DFT results

tetragonal LaCuOSe (102) with a L10 MnPt (001) overlayer by r2SCAN+rVV10 → shortest interatomic distance across the interface 2.14 Å, interface dipole potential step ΔV 1.37 eV
ScTi2Zn6 in P6/mmm by PBEsol+DMFT → largest long-lived d-shell local moment in the paramagnetic state 0.521 μB, maximum equal-time d-shell moment 1.817 μB, mass enhancement m*/m 1.356
Hf$_{2}$Se$_{3}$ in P2$_{1}$/m by r2SCAN → shear modulus 36.5 GPa, modulus of elasticity in tension 91.3 GPa, ν 0.25, crystal density 8.49 g/cm^3, bulk modulus (K) 58.4 GPa, A^U 0.82
a-Zn$_{0.56}$Ge$_{0.3}$Sn$_{0.14}$O$_{x}$ by r2SCAN+rVV10 (remark: a learned potential made the glass) → isochoric specific heat capacity from harmonic phonons at 500 K 0.553 J g⁻¹ K⁻¹, isochoric specific heat capacity from harmonic phonons at 600 K 0.572 J g⁻¹ K⁻¹
Sc4Ir3Ag in P4/mmm by r2SCAN → DOS(E$_{F}$) (with SOC) 0.29 per eV per atom
titanium(IV) carbide in P$\bar{6}$m2, lattice fixed to that of TiN by PBEsol → lowest optical phonon frequency at Γ (imaginary shown as negative) 412.6 cm-1
Zr$_{3}$Se$_{2}$ in I4/mmm by r2SCAN+rVV10 (remark: metallic, and in good metals electrons carry most of the heat) → bulk modulus divided by modulus of rigidity 1.39, longitudinal sound velocity 4.59 km s⁻¹, S-wave velocity V$_{S}$ 2.79 km s⁻¹, mean sound velocity v$_{m}$ 3.08 km s⁻¹, T$_{Debye}$ 329 K, lower limit of lattice thermal conductivity 0.73 W/m-K
alpha-Si3N4 in P31c, interstitial As by DD-RSH-CAM (remark: further charges may be stable) → acceptor ionization energy (0/−1) 4.16 eV, trap depth E$_{c}$ − E$_{t}$ (0/−1) 3.13 eV, trap level E$_{t}$ − E$_{v}$ (−1/−2) 5.69 eV, trap depth E$_{c}$ − E$_{t}$ (−1/−2) 1.61 eV, trap level E$_{t}$ − E$_{v}$ (−2/−3) 5.85 eV, trap depth E$_{c}$ − E$_{t}$ (−2/−3) 1.45 eV
TmWO$_{4}$Br in P$\bar{1}$ by r2SCAN shifted to the HSE06 gap (remark: 4f levels left out) → absorption threshold for vertical transitions at α = 1 μm⁻¹ 4.56 eV, theoretical energy difference ΔE (absorption onset minus band gap) 0.89 eV, absorption threshold for vertical transitions at α = 10 μm⁻¹ 5.09 eV, direct-transition absorption coefficient α(589 nm) 0.00 per μm, theoretical maximum power conversion efficiency of a 0.5 μm thick solar cell from direct absorption 0.0 %
Tl$_{2}$ZrI$_{2}$Br$_{4}$ in C2/m by HSE06 → theoretical direct band gap 3.11 eV, theoretical band gap including spin-orbit coupling 2.90 eV, theoretical lowest direct energy gap with spin–orbit effects 2.98 eV
C$_{20}$H$_{26}$MnN$_{4}$O$_{12}$S$_{2}$ in P$\bar{1}$ by r2SCAN+rVV10 → single-crystal elastic constant C44 18.2 GPa, single-crystal elastic constant C55 10.1 GPa, single-crystal elastic constant C66 6.6 GPa, single-crystal elastic constant C14 2.5 GPa, single-crystal elastic constant C15 2.7 GPa, single-crystal elastic constant C16 3.3 GPa
Bi$_{4}$F$_{15}$ in R$\bar{3}$c by r2SCAN → magnetic moment per atom 0.03 μ_B/atom
Hf$_{2}$FePt in P4/mmm by r2SCAN → theoretical band gap E$_{g}$ 0.00 eV
CuCd2GaS4 in Cm, at 300 K by r2SCAN → lattice heat conductivity 2.4 W/m-K, isotopically pure lattice thermal conductivity 2.5 W/m-K, phonon thermal conductivity for a grain size of 100 nm 1.5 W/m-K, phonon thermal diffusivity 1.4 mm²/s, constant-volume heat capacity 1.74 MJ/(m³ K), heat-capacity-weighted anharmonic phonon linewidth as a percentage of frequency 4.3
La$_{5}$PtIn$_{2}$ in Pbam by r2SCAN → bulk modulus K 44 GPa
Pd2Ga on ZnO(0001) by r2SCAN → areal energy density of the interface 1.36 J/m²
C$_{16}$H$_{24}$Cl$_{2}$N$_{2}$O$_{4}$ in P$\bar{1}$, (001) biaxial strain, ε = +2% by HSE06+D3 → ε$_{⊥}$ (normal to the (001) plane) -1.970 %
WC-type zirconium monotelluride, vanadium substitutional on Zr, substitution level 1/18 by r2SCAN → lattice parameter along the a axis 3.807 Å, cell parameter along the c axis 3.855 Å, doped-site bond distance d$_{avg}$, averaged over the 6 nearest neighbours 2.893 Å, relative change in mean atomic volume -0.266 %
K$_{2}$UNpS$_{6}$ in P2$_{1}$/c by r2SCAN+rVV10 shifted to the HSE06 gap → theoretical energy difference ΔE (absorption onset minus band gap) 0.11 eV, absorption threshold for vertical transitions at α = 10 μm⁻¹ 1.76 eV, direct-transition absorption coefficient α(589 nm) 30 per μm, theoretical maximum power conversion efficiency of a 0.5 μm thick solar cell from direct absorption 29.0 %
Fe$_{2}$RhAu in P4/mmm by r2SCAN → magnetic moment on the iron atom 3.26 μB, magnetic moment on the rhodium atom 0.81 μB, magnetic moment on the gold atom 0.15 μB
PdF4 in Fdd2, +1.6% biaxial strain in the (001) plane by r2SCAN (remark: doubtful) → static dielectric constant ε$_{0}$ 5.0
AuPd14Te in Amm2, No. 38 by r2SCAN → avg. Bader vol. (Pd) 15.3 Å^3, avg. Bader vol. (Au) 17.0 Å^3, avg. Bader vol. (Te) 17.5 Å^3
CrB4 in Pnnm, dilute Ca solute on Cr's site by r2SCAN → ΔH$_{sol}$ at saturation 9.98 eV, misfit volume ΔV 13.9 Å³ per solute atom
Pm-3m Ti3AlC(100) on Fd-3m ZnGa2O4(100) by r2SCAN+rVV10 → shortest interatomic distance across the interface 2.06 Å, interface dipole potential step ΔV -0.18 eV
YCu$_{2}$Sb$_{2}$ in P4/nmm by r2SCAN+rVV10 → ΔE$_{f}$ -0.36 eV per atom
YZrSb in I4/mmm by r2SCAN+rVV10 → smallest zirconium–zirconium separation d$_{min}$ 3.01 Å, closest Zr–Sb contact distance 3.06 Å, closest Y–Sb contact distance 3.10 Å
trigonal Ta$_{2}$C (0001) with a C15 YPt$_{2}$ (111) overlayer by r2SCAN+rVV10 → work of separation per unit area 4.97 J/m², shortest interatomic distance across the interface 2.71 Å, ΔΦ (YPt$_{2}$ relative to Ta$_{2}$C) -0.112 eV
C12H34N2Nd2O26P4 in P-1 by HSE06 (remark: 4f levels left out) → theoretical direct band gap 5.61 eV
Ia-3 Dy2O3(110) on Ia-3 Y2O3(110) by r2SCAN+rVV10 with HSE06 band edges (remark: 4f levels left out) → valence band step from Y$_{2}$O$_{3}$ to Dy$_{2}$O$_{3}$ 0.131 eV, conduction band step from Y$_{2}$O$_{3}$ to Dy$_{2}$O$_{3}$ -0.0556 eV
rhombohedral lanthanum aluminium oxide in R$\bar{3}$c by r2SCAN → ΔE(VB1–VB2) 0.01 eV
triclinic bikitaite (LiAlSi$_{2}$O$_{6}$·H$_{2}$O) by r2SCAN → single-crystal elastic constant C24 -10.9 GPa, single-crystal elastic constant C25 3.5 GPa, single-crystal elastic constant C26 -1.8 GPa, single-crystal elastic constant C34 -3.9 GPa, single-crystal elastic constant C35 1.3 GPa, single-crystal elastic constant C36 -0.7 GPa
ordered NaIn$_{0.75}$Al$_{0.25}$S$_{2}$ in R$\bar{3}$m by r2SCAN → in-plane (ab) hole effective mass 0.62 m_0, hole effective mass along [001] 12 m_0